Simulation summary

Q: What does DFT-r2SCAN give for ReNa5O6 in C2/m, No. 12?
A: The bandgap (r2SCAN, SOC not included) is 2.73 eV.

Task: estimate the DFT-r2SCAN result for TaK3Po3Se in R3m, No. 160.
Answer: bandgap (r2SCAN, SOC not included) 1.26 eV

Task: estimate the DFT-r2SCAN result for Ga5AgTe8 in C2, No. 5.
Answer: bandgap (r2SCAN, SOC not included) 0.36 eV

Q: What does DFT-r2SCAN give for SrGe7N10 in Pc, No. 7?
A: The bandgap (r2SCAN, SOC not included) is 2.78 eV.

Q: What does DFT-r2SCAN give for Cu2RaS2 in I4/mmm, No. 139?
A: The bandgap (r2SCAN, SOC not included) is 0.97 eV.

Task: estimate the DFT-r2SCAN result for C9H9NO2 in P-1.
Answer: bandgap (r2SCAN, SOC not included) 3.28 eV

Q: What does DFT-r2SCAN give for Cs2KTlCl4 in P2/m?
A: The bandgap (r2SCAN, SOC not included) is 4.29 eV.

Q: What does DFT-r2SCAN give for hafnium(IV) sulfide (HfS2) in Fd-3m, No. 227?
A: The bandgap (r2SCAN, SOC not included) is 0.95 eV.
Experiment gives HfS2 (hexagonal) a band gap of 2.0 eV (indirect).

Task: estimate the DFT-r2SCAN result for AgLiO2 in P42/mmc, No. 131.
Answer: bandgap (r2SCAN, SOC not included) 0.83 eV

Q: What does DFT-r2SCAN give for In2Ra2O5 in Ima2, No. 46?
A: The bandgap (r2SCAN, SOC not included) is 1.16 eV.

Q: What does DFT-r2SCAN give for (SCl3)(AsF6) in P212121?
A: The bandgap (r2SCAN, SOC not included) is 4.14 eV.

Q: What does DFT-r2SCAN give for LiBa5GaN3F5 in Pnma?
A: The bandgap (r2SCAN, SOC not included) is 1.74 eV.